{"formula": "RhZn8Si7Sb16", "sg": "I-4", "xc": "DFT-PBEsol", "unit cell volume [Å³]": 1721, "number of formula units Z": 2}
{"formula": "Ca7Bi3O2", "sg": "I4/mmm, no. 139", "xc": "HSEsol", "unit cell volume [Å³]": 590.7, "number of atoms in the cell": 24}
{"formula": "YPtSi", "sg": "P-6m2", "xc": "DFT-r2SCAN", "unit cell volume (Z = 1) [Å³]": 59.82}
{"formula": "TaTiAl6", "sg": "P-6m2, no. 187", "xc": "DFT-PBEsol", "unit cell volume [Å³]": 125.5, "number of atoms in the cell": 8}
{"formula": "Y3In3Se5S", "sg": "Cm", "xc": "DFT-PBEsol", "unit cell volume (24 atoms) [Å³]": 646.1}
{"formula": "AlB3N4", "sg": "Pmm2", "xc": "r2SCAN+rVV10", "unit cell volume [Å³]": 82.28, "number of formula units Z": 1}
{"formula": "VMn3Ga2C2", "sg": "P3m1, no. 156", "xc": "DFT-r2SCAN", "unit cell volume [Å³]": 92.16, "number of formula units Z": 1}
{"formula": "FePt2Pd", "sg": "Pmmm, no. 47", "xc": "HISS", "unit cell volume (Z = 1) [Å³]": 58.20}
{"formula": "O3-NaScO2", "xc": "PET-OMAD-S (machine-learned potential)", "unit cell volume (hexagonal axes, 12 atoms) [Å³]": 139.3}
{"formula": "BaLa2Se4", "sg": "I-42d, no. 122", "xc": "DFT-r2SCAN", "unit cell volume [Å³]": 807.0, "number of atoms in the cell": 28, "volume per atom [Å³]": 28.82}
{"formula": "CrIr", "sg": "P4/mmm", "xc": "DFT-PBEsol", "unit cell volume [Å³]": 25.55, "number of atoms in the cell": 2}
{"formula": "Ca3Al3Sn2VO14", "sg": "P321, no. 150", "xc": "DFT-r2SCAN", "unit cell volume (23 atoms) [Å³]": 286.5}
{"formula": "ordered Zn0.75Cd0.25Se", "sg": "P-43m, no. 215", "xc": "DFT-PBE", "unit cell volume (8 atoms) [Å³]": 200.5}
{"formula": "Mg3CdHgSeTe4", "sg": "P1, no. 1", "xc": "PET-OMat-S+D3(BJ) (machine-learned potential)", "unit cell volume [Å³]": 321.8, "number of formula units Z": 1}
{"formula": "H5As3O10", "sg": "P-1, no. 2", "xc": "r2SCAN+rVV10", "unit cell volume (Z = 1) [Å³]": 178.6}
{"formula": "AuCu3-type YbIn3", "xc": "DFT-r2SCAN", "unit cell volume [Å³]": 97.68, "number of formula units Z": 1}
{"formula": "AgZnNbO4", "sg": "I-4, no. 82", "xc": "SG4", "unit cell volume (14 atoms) [Å³]": 228.1, "volume per atom [Å³]": 16.29}
{"formula": "Ca2RhPt3", "sg": "R-3m", "xc": "DFT-r2SCAN", "unit cell volume (hexagonal axes) [Å³]": 330.1, "number of atoms in the cell": 18, "volume per atom [Å³]": 18.34}
{"formula": "CsRbPb2F6", "sg": "Pm, no. 6", "xc": "DFT-HSE06", "unit cell volume (10 atoms) [Å³]": 261.8}
{"formula": "Co2NiIn2", "sg": "R3m", "xc": "DFT-PBEsol", "unit cell volume (hexagonal axes) [Å³]": 213.0, "number of atoms in the cell": 15}
{"formula": "SrLaO2Cl", "sg": "Cmcm", "xc": "r2SCAN+D3", "unit cell volume [Å³]": 426.4, "number of formula units Z": 4, "volume per atom [Å³]": 21.32}
{"formula": "K3NaAg4(NO3)4F4", "sg": "Pm, no. 6", "xc": "DFT-r2SCAN", "unit cell volume [Å³]": 407.7, "number of atoms in the cell": 28, "volume per atom [Å³]": 14.56}
{"formula": "TaMo", "sg": "Cmmm, no. 65", "xc": "DFT-r2SCAN", "unit cell volume (4 atoms) [Å³]": 66.77}
{"formula": "Ge2Si", "sg": "I41/amd, no. 141", "xc": "DFT-PBEsol", "unit cell volume (Z = 4) [Å³]": 263.0}
{"formula": "xenotime YPO4", "xc": "DFT-PBEsol", "unit cell volume (Z = 4) [Å³]": 284.5, "volume per atom [Å³]": 11.86}
{"formula": "Ga3O3(BO3)", "sg": "P63/m, no. 176", "xc": "DFT-r2SCAN", "unit cell volume [Å³]": 202.0, "number of formula units Z": 2}
{"formula": "KLiV2O6", "sg": "C2/c, no. 15", "xc": "DFT-r2SCAN", "unit cell volume [Å³]": 553.2, "number of formula units Z": 4, "volume per atom [Å³]": 13.83}
{"formula": "Fe2O(PO4)", "sg": "C2/c, no. 15", "xc": "r2SCAN+U", "unit cell volume [Å³]": 359.7, "number of atoms in the cell": 32}
{"formula": "La7ZnCl12", "sg": "R-3", "xc": "r2SCAN+rVV10", "unit cell volume (hexagonal axes) [Å³]": 1805, "number of formula units Z": 3}
{"formula": "Co5PdGe2Si", "sg": "Amm2, no. 38", "xc": "DFT-PBE", "unit cell volume (Z = 2) [Å³]": 226.4, "volume per atom [Å³]": 12.58}
{"formula": "Nb2BeB", "sg": "Amm2, no. 38", "xc": "DFT-r2SCAN", "unit cell volume [Å³]": 97.92, "number of formula units Z": 2}
{"formula": "MgGeH6", "sg": "R-3, no. 148", "xc": "r2SCAN+D3(BJ)", "unit cell volume (hexagonal axes, Z = 3) [Å³]": 212.2}